DFT results

formula, space group, method, result
Rb₂Au₃As₂, #164, r²SCAN+rVV10, volume of the unit cell 453.0 Å³; number of formula units Z 2; volume per atom 32.36 Å³
eitelite Na₂MgC₂O₆, -, optB88-vdW, "volume of the unit cell (hexagonal axes, Z = 3) 348.9 Å³; volume per atom 10.57 Å³"
Pb₂Hg₃Se₂Te₃, #12, PET-OMat-S (machine-learned potential), unit cell volume (20 atoms) 614.1 Å³
Ti3VWN5, R3m, HSEsol, "cell volume (hexagonal axes, Z = 3) 272.0 Å³; volume per atom 9.067 Å³"
Sb2AsSe2, C2/m, r²SCAN, conventional cell volume 553.8 Å³; number of atoms in the cell 20
Sc5AsS4, Immm, GGA-PBEsol, cell volume V (20 atoms) 352.0 Å³; volume per atom 17.60 Å³
BaPb4Te4S, Immm, GGA-PBEsol, conventional cell volume (Z = 2) 664.1 Å³
MgHg₂Te₃, #36, r²SCAN+D4, cell volume 827.6 Å³; number of atoms in the cell 24; volume per atom 34.48 Å³